DFT results

## TaMgGe [P4/nmm]
PBEsol results
unit cell volume (6 atoms): 109.9 Å³

## GaInAg2S4 [I-4]
PBE results
cell volume: 378.2 Å³
number of formula units Z: 2
volume per atom: 23.64 Å³

## ordered PbSe0.25Te0.75 [P4/mmm]
PBEsol results
volume of the conventional unit cell (8 atoms): 256.4 Å³

## Al2Cu4HfSr [P-6m2]
r2SCAN results
unit-cell volume: 141.5 Å³
number of atoms in the cell: 8
volume per atom: 17.69 Å³